{"compound": "Si: the Si(001) surface with 1 As, 1 P and 4 H added, structure 52ed40", "method": "PBEsol", "E_rel (start = 0) [eV]": -2.22}